DFT results

Compound & Symmetry & Case & Method & Result \\
\hline
cubic ScTiFe$_4$ (1 0 0) & #216 & Sc termination above 2 Fe and, on the other side, 2 Fe termination above Ti & r²SCAN & mean surface energy 2.42 J/m²; mean tensile surface stress averaged over directions 1.7 N/m \\
Cs3Gd(PO4)2 & P21 & - & r²SCAN & energy of formation -2.76 eV/atom \\